La6Co2Zn [Immm, No. 71]; r²SCAN; energy above the ground-state hull: 36 meV atom⁻¹; E_coh: 3.92 eV per atom; N(E_F): 0.83 per eV per atom; unrenormalized Sommerfeld coefficient γ_0: 17.64 mJ/(mol K²); ρ_calc: 6.72 g cm⁻³
AuZn3 with tin occupying 7 out of 24 zinc sites; r²SCAN (remark: it fails the test of stability); relative volume of formation: 3.85 %; formation enthalpy: -0.0866 eV/atom; decomposition energy (compound minus competing phases): 0.078 eV/atom